Calculated properties

CdI2-type hafnium disulphide; r²SCAN+rVV10; unit cell volume (3 atoms) 66.79 Å³
monoclinic VWNb2C4 in Cm; r2SCAN meta-GGA; conventional cell volume 171.8 Å³; number of atoms in the cell 16; volume per atom 10.73 Å³
rhombohedral ReNaSiO6 in R-3; r2SCAN meta-GGA; unit-cell volume (hexagonal axes) 1720 Å³; number of formula units Z 12
monoclinic Pt6IrFe3 in P2_1/m; r2SCAN meta-GGA; unit cell volume 289.2 Å³; number of atoms in the cell 20
rhombohedral In2Sb4Te in R-3m; r2SCAN meta-GGA; volume of the conventional unit cell (hexagonal axes, Z = 3) 646.2 Å³
hexagonal Al5W in P6_322; DFT-LDA; unit cell volume (12 atoms) 177.9 Å³; volume per atom 14.83 Å³
Sr2Ti3O8 in Cmmm; r2SCAN meta-GGA; cell volume V 303.4 Å³; number of formula units Z 2
Sc3Ga5BAl3N12 in P31m; MACE-MPA-0 (machine-learned potential); unit-cell volume (24 atoms) 275.7 Å³
hexagonal Pt3NaB in P6/mmm; r²SCAN+SOC; cell volume V (Z = 2) 147.2 Å³
rhombohedral NiTi2P3O12 in R-3c; r²SCAN+U; conventional cell volume (hexagonal axes) 1305 Å³; number of formula units Z 6
tetragonal GaLa5Se4 in I4/m; r²SCAN+rVV10; conventional cell volume 576.2 Å³; number of formula units Z 2; volume per atom 28.81 Å³
In4As3N in Pm-3m; rev-vdW-DF2; unit cell volume 169.4 Å³; number of atoms in the cell 8